Computed values

r2SCAN+rVV10 gives Ba2InO4 in I4/mmm a ΔR between polarizations at 555 nm of 22 points.
DFT (r2SCAN) gives KBa5Bi6O18 in P3 a ΔR between polarizations at 555 nm of 1 points.